film of ZrSi2 (021) on Y2SiO5 (11-1), coincidence cell 2 by r2SCAN+rVV10 (remark: this method failed a lab check: work of separation) => interface separation energy 0.980 J/m2
Pm-3n Nb3Te(111) on P42/mnm TaO2(100) by r2SCAN+rVV10 => interface separation energy 2.01 J/m2, minimum interfacial distance 2.04 Å, contact potential difference (CPD) -0.96 eV
film of CaS (100) on Sm2O2S (0001) by r2SCAN+rVV10 => interface separation energy 0.626 J/m2, minimum interfacial distance 2.42 Å, interface dipole (ID) 0.0231 eV
film of CaI2 (0001) on MgO (100) by r2SCAN+rVV10 => interface separation energy 0.23 J/m2, minimum interfacial distance 3.43 Å, interface dipole (ID) 0.01 eV
film of Pb (110) on Cu2SiS3 (010) by r2SCAN+rVV10 (remark: this method failed a lab check: work of separation) => interface separation energy 0.69 J/m2
film of YF3 (010) on InAs (110) by r2SCAN+rVV10 => interface separation energy 0.37 J/m2, minimum interfacial distance 2.52 Å, interface dipole (ID) -0.07 eV
film of TiO2 (101) (I41/amd) on Rb2S3 (100) by r2SCAN+rVV10 => interface separation energy 0.626 J/m2, minimum interfacial distance 2.50 Å, interface dipole (ID) 0.344 eV
film of Ni3P (101) on Hf (0001) by r2SCAN+rVV10 => interface separation energy 4.49 J/m2, minimum interfacial distance 2.47 Å, contact potential difference (CPD) 0.37 eV